Simulation summary

[PBEsol] Ca2Rh3Zn (R-3m): K_0 = 118 GPa
[r2SCAN] VNi8 (I4/mmm): magnetic polarization J = 0.35 T, spin polarisation P(E_F) = -64 %
[HSE06] C18H30CdN4O6S2 (P-1), (001) face, outermost layer H, subsurface 2 H, OH, H and C2H2, from the bulk band edges: surface ionization potential = 6.17 eV
[r²SCAN+rVV10 with HSE06 band edges] cubic PbSe (110) with a rhombohedral KDyS2 (10-14) overlayer (remark: 4f levels left out): hole barrier from KDyS2 into PbSe = -1.26 eV, electron barrier from PbSe into KDyS2 = 1.59 eV
[HSE06] a-La2Si2O7, tantalum-on-lanthanum substitution, site-averaged (remark: this method failed its lab check; a learned potential made the glass): (2+/0) charge transition level above the VBM = 4.30 eV, (2+/0) charge transition level below the CBM = 1.54 eV, (+/−) charge transition level above the VBM = 4.73 eV, (+/−) charge transition level below the CBM = 1.10 eV
[r2SCAN] Nb3VSe6 (P6322): maximum ρλ over the transport axes = 434 ×10⁻¹⁶ Ω m², spin polarisation of the current = -16 %
[MACE-MPA-0 (machine-learned potential)] Zr3N2S (P63/mmc): lowest zone-centre optic mode frequency (negative when imaginary) = 74.20 cm-1
[HSE06] RbMn3(CO3)4 (R32): calculated E_gap = 0.00 eV
[r²SCAN+rVV10] platinum diselenide (R-3m): in-plane electron effective mass m*_ab = 0.33 mₑ, m_e*[001] = 0.29 mₑ
[r2SCAN] La6In2Al (P-62m): elastic stiffness constant C11 = 55.6 GPa, elastic stiffness constant C12 = 32.4 GPa, elastic stiffness constant C13 = 31.2 GPa, elastic stiffness constant C33 = 55.9 GPa, elastic stiffness constant C44 = 18.5 GPa
[HSE06] Co2MgSi (Fm-3m): enthalpy of formation = -0.11 eV atom⁻¹
[r2SCAN] Y2RhSnSi (C2/m): ε_2^inter(0.5 eV) = 44, ε_2^inter(0.75 eV) = 29, ε_2^inter(1 eV) = 22, ε_2^inter(1.25 eV) = 17, ε_2^inter(1.5 eV) = 17, ε_2^inter(2 eV) = 15
[DD-RSH-CAM] rutile tin dioxide (P42/mnm), lanthanum-on-tin substitution (remark: further charges may be stable): zero-phonon line for electron capture in charge state 0 = 2.29 eV, Franck–Condon relaxation energy on electron trapping by the 0 charge state = 1.40 eV, ⟨ħω⟩ (e⁻ capture, initial q = 0) = 48 meV, lower-bound estimate of the Huang–Rhys parameter S for electron trapping in charge state 0 = 29.2, classical energy barrier to non-radiative electron capture by the defect in charge state 0 = 0.14 eV, vertical emission energy for radiative electron capture by the 0 state = 0.89 eV
[r2SCAN] Hf2Fe2CoIrAl2 (P-4m2): net magnetic moment μ = 0.00 μB/atom
[r²SCAN+D3] a-As-S-Ga (43 at.% S and 7 at.% Ga, balance As) (remark: a learned potential made the glass): E_form = -0.117 eV atom⁻¹
[r²SCAN+rVV10] a-HfAlSiZrON (28.6 at.% Hf, 5.3 at.% Al, 1.9 at.% Si, 1.9 at.% Zr, 41.8 at.% O and 20.6 at.% N) (remark: a learned potential made the glass): minimum thermal conductivity κ_min at 300 K from the Cahill model = 0.98 W m⁻¹ K⁻¹, high-temperature minimum thermal conductivity (Cahill model) = 1.1 W m⁻¹ K⁻¹, longitudinal sound speed c_L = 5.17 km/s, transverse speed of sound = 2.67 km/s